First-principles data

Formula & Symmetry & Method & Static k value \\
\hline
NaGeCl3 & R3c & GGA-PBEsol & 7.6 \\